Calculated properties

Within r2SCAN, AlSc2YS6 (R3) (temp. 600 K) is found to have a frequency below which phonons contribute 50% of κ_L in 100 nm grains of 60 cm-1 and a frequency below which phonons contribute 90% of κ_L in 100 nm grains of 182 cm-1.
CrCuSrS3 (Cmcm) (temp. 600 K) was studied in r2SCAN, where its frequency below which phonons contribute 50% of κ_L in 100 nm grains equals 73 cm-1 and its frequency below which phonons contribute 90% of κ_L in 100 nm grains equals 181 cm-1.
Within r2SCAN, Nb2Co2AlBi (I-42d) (at 300 K) is found to have a frequency below which phonons contribute 50% of κ_L in 100 nm grains of 80 cm-1 and a frequency below which phonons contribute 90% of κ_L in 100 nm grains of 173 cm-1.
V2Cu2O7 (P-1) (temp. 600 K) was studied in r2SCAN, where its frequency below which phonons contribute 50% of κ_L in 100 nm grains equals 57 cm-1 and its frequency below which phonons contribute 90% of κ_L in 100 nm grains equals 331 cm-1.